Simulation summary

PET-MAD-S 1.6 (machine-learned potential) gives Hg2AgLi3Si2Se8 (No. 1) a unit cell volume of 394.5 Å³ and a number of formula units Z of 1.
r2SCAN predicts that CaPt2AuO6 (Cmmm) has a unit cell volume (Z = 2) of 246.4 Å³ and a volume per atom of 12.32 Å³.
r2SCAN+D4 gives ZnCdSrAs2 (No. 156) a unit cell volume of 119.9 Å³ and a number of atoms in the cell of 5.
SevenNet-0 (machine-learned potential) predicts that L12 Pt3Fe (remark: not the ground state) has a unit cell volume of 58.50 Å³ and a number of atoms in the cell of 4.
PBEsol predicts that magnesium metagermanate (No. 8) has a unit cell volume (20 atoms) of 216.4 Å³.
r2SCAN gives LaSiO (R-3m) a unit cell volume (hexagonal axes, Z = 6) of 363.1 Å³ and a volume per atom of 20.17 Å³.
r2SCAN predicts that Ag5Os4Re5Hf12 (No. 123) has a unit cell volume (Z = 1) of 461.2 Å³.
PET-OMat-S (machine-learned potential) gives AlGa2PAs2 (No. 156) a unit cell volume of 136.4 Å³ and a number of formula units Z of 1.